DFT results

Ta2NbB6 [R-3m] was studied in GGA-PBE (remark: doubtful), where its density of states within about 0.4 eV of the Fermi level equals 0.324 states/eV per atom.